Simulation summary

With r2SCAN, we obtain for the (1 1 0) facet of AgAlO$_{2}$ in Pna2$_{1}$ (remark: from the mean of two faces 0.8 eV apart) a depth of the conduction band minimum below the vacuum level in semilocal DFT of 4.98 eV and a surface semi-local DFT ionization potential (IP) of 6.24 eV.